K<sub>2</sub>SnBr<sub>6</sub> [P4/mnc]; r²SCAN; unit cell volume 598.3 Å³; number of atoms in the cell 18
Hf2Pt3Al [R-3m]; r2SCAN+D3(BJ); cell volume V (hexagonal axes, Z = 3) 298.6 Å³
PtNiSi<sub>2</sub> [Pmc2<sub>1</sub>]; r²SCAN; conventional cell volume (Z = 2) 107.7 Å³
Ti<sub>3</sub>FeCo<sub>2</sub> [P-3m1]; r²SCAN; unit cell volume 79.74 Å³; number of formula units Z 1
Pt<sub>3</sub>Hg<sub>2</sub> [P-3m1]; HISS; volume of the unit cell (5 atoms) 84.80 Å³
Li<sub>2</sub>Y<sub>6</sub>N<sub>7</sub> [R-3m]; PBEsol; cell volume (hexagonal axes, 45 atoms) 599.9 Å³
CuGaSi<sub>2</sub>As<sub>4</sub> [I-42m]; r²SCAN; cell volume 336.8 Å³; number of atoms in the cell 16
argutite (GeO<sub>2</sub>); PET-OMat-S (machine-learned potential); volume of the conventional unit cell 58.56 Å³; number of atoms in the cell 6; volume per atom 9.759 Å³
Li2Ga [Cmcm]; SevenNet-0 (machine-learned potential); volume of the conventional unit cell (Z = 4) 186.0 Å³
CsKAgAuCl<sub>6</sub> [P4<sub>2</sub>/mmc]; PBEsol; unit cell volume 517.3 Å³; number of formula units Z 2; volume per atom 25.86 Å³
Cu4Hg2SiGeS8 [Pm]; SevenNet-l3i5 (machine-learned potential); volume of the unit cell 321.7 Å³; number of formula units Z 1
CsPbBr3 [R-3c]; SCAN+rVV10; conventional cell volume (hexagonal axes, 30 atoms) 1191 Å³
TiMoSi4 [F222]; PBE; volume of the conventional unit cell (Z = 4) 333.5 Å³
NaBiO<sub>3</sub> [R3c]; r²SCAN; unit-cell volume (hexagonal axes) 395.1 Å³; number of atoms in the cell 30
Cr<sub>3</sub>SnS<sub>8</sub> [R-3m]; r²SCAN; volume of the conventional unit cell (hexagonal axes, 36 atoms) 716.4 Å³
TiNiGa [P-62m]; SevenNet-0 (machine-learned potential); conventional cell volume (9 atoms) 125.7 Å³
GdCo2B2C [I4/mmm]; r²SCAN; conventional cell volume 129.1 Å³; number of formula units Z 2
LiPO<sub>3</sub> [Aem2]; r²SCAN; volume of the unit cell 237.6 Å³; number of formula units Z 4
VGaO<sub>2</sub> [R-3m]; PBEsol; unit-cell volume (hexagonal axes, Z = 3) 129.2 Å³
ZrTaN2 [R-3m]; r²SCAN; cell volume (hexagonal axes) 135.1 Å³; number of formula units Z 3
Ca<sub>2</sub>Co<sub>2</sub>SiC [Immm]; r²SCAN; volume of the conventional unit cell (Z = 2) 202.4 Å³
W<sub>4</sub>Se<sub>5</sub>S<sub>3</sub> [Cm]; PBE+D3(BJ); cell volume V 455.3 Å³; number of formula units Z 2; volume per atom 18.97 Å³
alpha-Sn; LDA; unit cell volume (8 atoms) 263.7 Å³
KIn3P2Te2 [P-4m2]; SevenNet-l3i5 (machine-learned potential); conventional cell volume (8 atoms) 279.5 Å³; volume per atom 34.94 Å³
TiGeSe [P4/nmm]; PBEsol; cell volume (6 atoms) 99.41 Å³; volume per atom 16.57 Å³
TaSe<sub>3</sub> [P2<sub>1</sub>/m]; rev-vdW-DF2; conventional cell volume (16 atoms) 349.3 Å³
ScGa<sub>2</sub>Al<sub>2</sub>N<sub>5</sub> [R3m]; PBE; unit cell volume (hexagonal axes) 358.0 Å³; number of formula units Z 3
CaV<sub>3</sub>O<sub>6</sub> [P4<sub>2</sub>/nmc]; r2SCAN+U; volume of the unit cell (40 atoms) 416.0 Å³
TaNi<sub>2</sub>Te<sub>2</sub>S [P2<sub>1</sub>/m]; r2SCAN+rVV10; cell volume 253.8 Å³; number of atoms in the cell 12
Ag<sub>3</sub>Ge<sub>5</sub>P<sub>6</sub> [I-43m]; r²SCAN; cell volume (56 atoms) 1112 Å³; volume per atom 19.85 Å³
InSb<sub>2</sub>S<sub>4</sub>Cl [C2/m]; r2SCAN+rVV10; cell volume (32 atoms) 778.6 Å³
FeAl2Si [P63/mmc]; PBEsol; unit-cell volume 105.0 Å³; number of atoms in the cell 8; volume per atom 13.12 Å³